Calculated properties

spinel Sn₂GeN₄
functional: DFT-r2SCAN
total magnetic moment: 0.00 μB/formula unit

AcVO₃ [Imma]
functional: r²SCAN+U
total magnetic moment: 0.00 μB/formula unit

Pd₂SbTe [P-6m2]
functional: DFT-r2SCAN
total spin moment: 0.00 μB/formula unit

Mg₂CdFeO₄ [P4/mmm]
functional: DFT-PBEsol
remark: another spin order may be lower
magnetic moment: 3.08 μB per formula unit

Bi₂Pt₂O₇ pyrochlore
functional: DFT-r2SCAN
total magnetic moment: 0.00 μB/formula unit

Mg₂AuInTe₄ [I-42m]
functional: r²SCAN+rVV10
magnetic moment per formula unit: 0.00 μB

LiPdTe [F-43m]
functional: DFT-r2SCAN
magnetic moment: 0.00 μB/formula unit

ZnGeF₄ [Pnma]
functional: DFT-r2SCAN
total spin moment per formula unit: 0.00 μB

Ba₃NiTa₂O₉ [P-3m1]
functional: r²SCAN+rVV10
remark: in its own antiferromagnetic order
net moment per formula unit: 0.00 μB

Pd₈Ni₃Pt [P1]
functional: optPBE-vdW
remark: another spin order may be lower
total magnetic moment: 5.28 μB per formula unit

zinc-blende BeS [F-43m]
functional: DFT-r2SCAN
M_tot per f.u.: 0.00 μB

Co5Pd [P-3m1]
functional: HISS
total spin moment per formula unit: 9.98 μB